DFT results

r²SCAN+rVV10 predicts that AlPS4 in P-42c (at 300 K) has a v_median of heat carriers along the axis of largest κ of 3.9 km s⁻¹ and a median relaxation time of heat-carrying phonons along the highest-κ direction of 3.0 ps.